compound, symmetry, functional, result
AgCuHgGaS4, I-4, DFT (r2SCAN), unit cell volume (Z = 2) 341.0 Å³
Pt3AuSn8, R-3, DFT (PBEsol), unit cell volume (hexagonal axes) 842.7 Å³; number of atoms in the cell 36; volume per atom 23.41 Å³
Hg3SeTe2, P3m1, DFT (PBEsol), unit cell volume (Z = 1) 195.5 Å³; volume per atom 32.58 Å³
MgZr8, Cmcm, DFT (r2SCAN), unit cell volume (36 atoms) 835.6 Å³; volume per atom 23.21 Å³
Li2PdSb, F-43m, rev-vdW-DF2, unit cell volume (16 atoms) 263.0 Å³
YGeS, P4/nmm, optB88-vdW, unit cell volume 126.8 Å³; number of atoms in the cell 6
G-phase Ta6Fe16Si7, Fm-3m, DFT (r2SCAN), unit cell volume 1453 Å³; number of formula units Z 4; volume per atom 12.53 Å³
TiMg, R-3m, DFT (r2SCAN), unit cell volume (hexagonal axes) 114.5 Å³; number of formula units Z 3
In2ScB2N5, R3m, PET-OMat-S (machine-learned potential), unit cell volume (hexagonal axes) 348.5 Å³; number of atoms in the cell 30
YCo2Ga2, I4/mmm, MACE-MPA-0 (machine-learned potential), unit cell volume 163.9 Å³; number of atoms in the cell 10; volume per atom 16.39 Å³
CsMgAgTe2, Cmme, r²SCAN+D3(BJ), unit cell volume 707.6 Å³; number of formula units Z 4; volume per atom 35.38 Å³
cobalt, Fm-3m, DFT (PBEsol), unit cell volume 41.50 Å³; number of atoms in the cell 4